Br6 Ge1 Pb1 Rb2 (space group P2<sub>1</sub>/c, #14) by r2SCAN+rVV10 -> Rb-site V<sub>zz</sub> -1.29 ×10²¹ V/m², EFG asymmetry (Rb) 0.29, magnitude of e²qQ/h at the Rb site 4.17 MHz, maximum rubidium nuclear quadrupole resonance (NQR) frequency 2.11 MHz, Pb-site V<sub>zz</sub> 2.15 ×10²¹ V/m², EFG asymmetry (Pb) 0.27
Ba3CuPaS6 (space group Cc) by r2SCAN+rVV10 -> Cu-site V<sub>zz</sub> 8.48 ×10²¹ V/m², EFG asymmetry (Cu) 0.14, magnitude of e²qQ/h at the Cu site 45.1 MHz, maximum copper nuclear quadrupole resonance (NQR) frequency 22.6 MHz, Pa-site V<sub>zz</sub> 14.9 ×10²¹ V/m², EFG asymmetry (Pa) 0.74
B3 Mg1 V1 (space group Cmcm, #63) by r²SCAN -> Mg-site V<sub>zz</sub> -0.44 ×10²¹ V/m², EFG asymmetry (Mg) 0.41, magnitude of e²qQ/h at the Mg site 2.11 MHz, maximum magnesium nuclear quadrupole resonance (NQR) frequency 0.615 MHz, V-site V<sub>zz</sub> 2.91 ×10²¹ V/m², EFG asymmetry (V) 0.82
CaNi3Ga2 (space group P6/mmm) by r²SCAN -> Ca-site V<sub>zz</sub> 1.44 ×10²¹ V/m², EFG asymmetry (Ca) 0.00, magnitude of e²qQ/h at the Ca site 1.42 MHz, maximum calcium nuclear quadrupole resonance (NQR) frequency 0.305 MHz, Ni-site V<sub>zz</sub> 1.06 ×10²¹ V/m², EFG asymmetry (Ni) 0.37
Au2 Ba1 Ga2 Hf1 (space group P-6m2, #187) by r²SCAN -> Ba-site V<sub>zz</sub> -12.6 ×10²¹ V/m², EFG asymmetry (Ba) 0.00, magnitude of e²qQ/h at the Ba site 71.7 MHz, maximum barium nuclear quadrupole resonance (NQR) frequency 35.8 MHz, EFG asymmetry (Hf) 0.00
Cr2 V5 W5 (space group C2/m, #12) by r²SCAN -> Cr-site V<sub>zz</sub> 0.53 ×10²¹ V/m², EFG asymmetry (Cr) 0.25, magnitude of e²qQ/h at the Cr site 1.92 MHz, maximum chromium nuclear quadrupole resonance (NQR) frequency 0.972 MHz
Ba1 Ca1 Ga2 Mg2 (space group P-3m1, #164) by r²SCAN -> Ga-site V<sub>zz</sub> 6.78 ×10²¹ V/m², EFG asymmetry (Ga) 0.00, magnitude of e²qQ/h at the Ga site 28.0 MHz, maximum gallium nuclear quadrupole resonance (NQR) frequency 14.0 MHz
CaNiO3 (space group I4/mcm) by r2SCAN+U -> Ca-site V<sub>zz</sub> -3.23 ×10²¹ V/m², EFG asymmetry (Ca) 0.00, magnitude of e²qQ/h at the Ca site 3.18 MHz, maximum calcium nuclear quadrupole resonance (NQR) frequency 0.682 MHz, Ni-site V<sub>zz</sub> 1.48 ×10²¹ V/m², EFG asymmetry (Ni) 0.00